Calculated properties

Y2N (R-3m), (10-14) surface by r²SCAN -> surface energy 1.0 J/m²
rhombohedral TaVMoC₂ (112̄0) surface (R3m, no. 160), 9.1 Å slab by GGA-PBEsol -> surface energy 3.4 J/m²
rhombohedral Pt₃Te₂ (101̄0) surface (R32, no. 155) by r2SCAN+rVV10 -> surface energy 1.0 J/m²
CaNb2O3(PO4)2 (C2/c), (100) surface, ending in half a plane of CaO over O by r²SCAN -> surface energy 0.8 J/m²
YHOSe (P21/m), (110) surface, 12.5 Å film by HSE -> surface energy 0.9 J/m²
tetragonal ordered Mg₀.₂Hg₀.₈Se (100) surface (I4̄m2, no. 119), 8.7 Å slab by GGA-PBEsol -> surface energy 0.2 J/m²
tetragonal Ba₂CuScO₄ (101) surface (P4/mmm, no. 123) by r2SCAN+rVV10 (remark: may be polar) -> surface energy 1.1 J/m²
tetragonal ZrNb₂N (111) surface (P4/nmm, no. 129) by r²SCAN -> surface energy 2.2 J/m²
tetragonal NbO₂ (001) surface (I4₁/amd, no. 141) by r²SCAN -> surface energy 0.9 J/m²
tetragonal SrRuIrSi₂ (100) surface (I4̄m2, no. 119), 12.5 Å slab by r²SCAN -> surface energy 1.9 J/m²
rhombohedral BeCrN₂ (101̄1) surface (R3m, no. 160), nonmagnetic calculation by r²SCAN (remark: may be polar) -> surface energy 2.5 J/m²
orthorhombic ordered Hg₀.₅Cd₀.₅S (010) surface (Pna2₁, no. 33), top layer HgCdS₂, then HgCdS₂ by r2SCAN+rVV10 -> surface energy 0.4 J/m²
cubic LiCuAs (331) surface (F4̄3m, no. 216) by GGA-PBEsol (remark: perhaps lowered by a distortion) -> surface energy 0.7 J/m²
tetragonal SrCo₂As₂ (101) surface (I4/mmm, no. 139), top layer As, then Co by r²SCAN -> surface energy 0.9 J/m²
Co5Ni (P-62m), (10-10) surface, 7.4 Å film by BEEF-vdW (remark: doubtful: it includes the strain energy of another functional's geometry) -> surface energy 2.6 J/m²
ScAlTeO6 (P-31c), (2-1-14) surface by r²SCAN -> surface energy 1.5 J/m²
monoclinic AgBi₂O₃F (010) surface (P2₁/m, no. 11), 3.5 Å slab by LDA (remark: doubtful: it includes the strain energy of another functional's geometry) -> surface energy 0.6 J/m²
triclinic MoSn₁₅Ge₁₆Si₃₁As (010) surface (P1, no. 1) by r²SCAN (remark: may be polar) -> surface energy 1.0 J/m²
trigonal GeSbTe (112̄0) surface (P3m1, no. 156) by r2SCAN+rVV10 -> surface energy 0.6 J/m²
Cu2MgSiTe4 (I-42m), (102) surface by r2SCAN+rVV10 -> surface energy 0.5 J/m²
cubic Cr₃IrN (111) surface (Pm3̄m, no. 221), top layer half a plane of N, then Cr₃Ir by r²SCAN -> surface energy 2.4 J/m²
CaTa2O6 (C2/m), (010) surface, ending in CaTa2O6 over CaTa2O6 by r²SCAN -> surface energy 1.1 J/m²
PbZrO3 (P4/nmm), (001) surface by r²SCAN -> surface energy 0.1 J/m²
α-NiMoO₄ (111̄) surface (C2/m, no. 12), top layer 3 O, then Mo by r2SCAN+U -> surface energy 0.9 J/m²
tetragonal Pt₃Cu (110) surface (P4/mmm, no. 123), 5.8 Å slab by HSE (remark: doubtful: it includes the strain energy of another functional's geometry) -> surface energy 1.9 J/m²
rhombohedral Al₂(SeO₄)₃ (0001) surface (R3̄, no. 148), top layer Al, then 3 O and 3 O by r²SCAN -> surface energy 0.8 J/m²
cubic LaRu₃C (100) surface (Pm3̄m, no. 221) by r2SCAN+rVV10 -> surface energy 2.3 J/m²
KZnSb (P63/mmc), (11-24) surface, ending in KZnSb over KZnSb by r2SCAN+rVV10 -> surface energy 0.5 J/m²
cubic K₃BiTe₃ (201) surface (P2₁3, no. 198) by r2SCAN+rVV10 -> surface energy 0.3 J/m²
tetragonal MgCuAs (101) surface (I4̄c2, no. 120) by r²SCAN (remark: may be polar) -> surface energy 0.9 J/m²
Ca5P3 (C2/m), (131) surface by r²SCAN -> surface energy 0.8 J/m²
orthorhombic Rh₂InP (011) surface (Pmmn, no. 59) by r²SCAN -> surface energy 1.3 J/m²